Calculated properties

Pb2PuO5 (#12) was studied in r2SCAN shifted to the HSE06 gap, where its calculated onset above band gap equals 0.22 eV, its onset of direct absorption at 10 per μm equals 3.22 eV, its direct absorption at 589 nm equals 0.00 per μm and its efficiency of an ideal solar cell 0.5 μm thick by direct absorption equals 6.5 %.

ThCr2Si2-type ScCo2Si2 was studied in PBEsol, where its density equals 5.49 g/cm³, its energy above competing phases equals -22 meV/atom and its states at Fermi level equals 0.51 per eV per atom.

Within r2SCAN, LuScAl2O6 (Pmc21) is found to have a formation energy of -3.58 eV/atom.

Within LDA, MgLuAu2Zn2 (P-3m1) is found to have a formation energy of -0.55 eV/atom.

Nickel substituting for iridium (next to 10 Ir and 2 Mo) in MoIr7 (#225) (substitution level 1/28) was studied in r2SCAN, where its lattice constant a equals 7.690 Å, its mean distance from the doped site to its 12 nearest neighbours equals 2.706 Å and its change in volume per atom equals -0.625 %.

CuAg8 (P-31m) was studied in r2SCAN, where its field gradient Vzz (Cu) equals -0.11 ×10²¹ V/m², its field gradient's asymmetry (Cu) equals 0.00, its quadrupole coupling size (Cu) equals 0.578 MHz and its highest NQR line (Cu) equals 0.289 MHz.

Within r2SCAN, Ba2PdAu4Ge3 (#115) is found to have a field gradient's asymmetry (Ba) of 0.99, a quadrupole coupling size (Ba) of 5.47 MHz, a highest NQR line (Ba) of 3.15 MHz, a field gradient Vzz (Pd) of 4.32 ×10²¹ V/m² and a field gradient's asymmetry (Pd) of 0.00.

Within r2SCAN, Ta6Mo5Co (#71) is found to have a calculated band gap of 0.00 eV.

guyanaite (CrO(OH)) (#31) was studied in r2SCAN+U, where its rms displacement at 298 K (Cr, a) equals 0.053 Å, its rms displacement at 298 K (Cr, b) equals 0.054 Å, its rms displacement at 298 K (Cr, c) equals 0.052 Å, its rms displacement at 298 K (O, a) equals 0.065 Å, its rms displacement at 298 K (O, b) equals 0.064 Å and its rms displacement at 298 K (O, c) equals 0.063 Å.

Within r2SCAN, Co4PdPt3 (#12) is found to have a states at Fermi level with spin-orbit coupling of 0.74 per eV per atom.

CuZnGe (#216) was studied in rev-vdW-DF2 (remark: without LO-TO splitting), where its highest zone-center phonon frequency equals 189 cm-1.

CsFeUN3 (#11) was studied in HSE06, where its calculated band gap equals 1.48 eV.

CuCr2S4 (#227) was studied in r2SCAN, where its density equals 4.13 g/cm³, its energy above competing phases equals -61 meV/atom, its cohesive energy equals 4.13 eV/atom and its states at Fermi level equals 0.28 per eV per atom.

ZnSnAs2 (#160) (at T = 300 K) was studied in r2SCAN+rVV10, where its frequency below which heat is carried (50%) equals 43 cm-1 and its frequency below which heat is carried (90%) equals 81 cm-1.

Tl2AgF6 (#136) was studied in r2SCAN, where its mean Bader basin volume (Tl) equals 18.1 Å³, its mean Bader basin volume (Ag) equals 20.2 Å³ and its mean Bader basin volume (F) equals 16.1 Å³.

CsK2AuO (#123) was studied in r2SCAN+rVV10, where its states at Fermi level with spin-orbit coupling equals 0.06 per eV per atom.

LaAu2InGa (#129) was studied in r2SCAN, where its formation energy equals -0.69 eV/atom.

tetragonal Ba2SnO4(001)/cubic SrS(100) was studied in r2SCAN+rVV10, where its work of separation equals 1.18 J/m², its shortest distance across equals 2.60 Å and its interface dipole equals -1.44 eV.

Within r2SCAN+U shifted to the HSE06 gap, Li2GaMoF8 (#65) is found to have an onset of direct absorption at 1 per μm of 6.46 eV, a calculated onset above band gap of 2.74 eV, an onset of direct absorption at 10 per μm of 7.91 eV, a direct absorption at 589 nm of 0.00 per μm and an efficiency of an ideal solar cell 0.5 μm thick by direct absorption of 0.0 %.

Within r2SCAN, Mn2Rh (#63) is found to have a wavelength (dip in reflectance) of 510 nm and a reflectance (dip in reflectance) of 55 %.

Within r2SCAN, AgCd3Hf3F20 (#176) is found to have a mean electron effective mass of 1.10 m_e.

Ba4CdSb3O12 (Im-3m) was studied in PBEsol, where its net magnetic moment equals 0.00 μB/atom.

Within r2SCAN, Cs2AsOF5 (#107) is found to have an energy above hull of 0.0 meV/atom, a cohesive energy of 3.83 eV/atom and a density of 4.08 g/cm³.

Within r2SCAN+rVV10, amorphous B0.45N0.29H0.26 (2.031 g/cm3) (remark: a learned potential made the glass) is found to have a Cahill-Pohl minimum thermal conductivity at 300 K of 1.8 W/(m K), a Cahill-Pohl minimum thermal conductivity at high temperature of 3.1 W/(m K), a longitudinal speed of sound of 9.92 km/s and a transverse speed of sound of 5.61 km/s.

Within r2SCAN+rVV10, Ba2Pd2As (#12) is found to have a nearest neighbours (Pd–As) of 2.52 Å and a nearest neighbours (Ba–Pd) of 3.12 Å.

A (0001) slab of Lu2In (#194) (half a plane of Lu termination above LuIn) was studied in r2SCAN, where its tensile surface stress averaged over directions equals 0.8 N/m.

An oxygen vacancy in C11H13ClN2O2 (#4) (2a site (0.41, 0.95, 0.15), in equilibrium with the host's decomposition products) was studied in r2SCAN+rVV10 with HSE06 band edges, where its formation energy with Fermi level at valence band top (charge 0) equals 0.46 eV and its formation energy with Fermi level at valence band top (charge -1) equals 4.36 eV.

Within r2SCAN, Zr2NiAs (P21/m) is found to have an absorption of a small sphere in water (400 to 700 nm) of 14 μm²/μm³ and an absorption of a small sphere in water (700 to 1350 nm) of 6.7 μm²/μm³.

Within HSE06, AlIn3N2PAs (#1) (under uniaxial strain of -3% in the [001] direction, other dimensions fixed) is found to have a mean distance to the nearest neighbour of 2.120 Å, a shortest distance from In to its first shell of neighbours of 2.168 Å and a longest distance from In to its first shell of neighbours of 2.196 Å.

Within HSE06, LiGa2V3O8 (#166) is found to have a largest atomic moment of 1.51 μB, a magnetisation of 0.00 T and a lead of parallel spins over the best other order of -74 meV per magnetic atom.

Within r2SCAN, NiCu8Sn3 (Cmcm) is found to have a net magnetic moment of 0.00 μB/atom.

TaNb2Ru (#216) was studied in r2SCAN, where its formation energy equals -0.26 eV/atom.